PBEsol gives Mo2ReAl2Si4 [C222] a total spin moment per formula unit of 0.00 μB.

r2SCAN+rVV10 gives Ba₂CuO₂Cl [R-3m] a total spin moment per formula unit of 0.00 μB.

r2SCAN predicts that Ba3Ni2Ge4O14 [C2] (remark: another spin order may be lower) has a total spin moment per formula unit of 2.00 μB.

r2SCAN+rVV10 predicts that Si2O3Cl2 [R-3] has a total spin moment per formula unit of 0.00 μB.